Calculated properties

1. tetragonal magnesium scandium selenide (space group I-4, No. 82): PET-OMat-S+D3(BJ) (machine-learned potential) unit cell volume (Z = 2) 391.7 Å³, volume per atom 27.98 Å³
2. cubic Ti4Pt4SiGe3 (space group P-43m, No. 215): PBEsol unit cell volume 205.2 Å³, number of formula units Z 1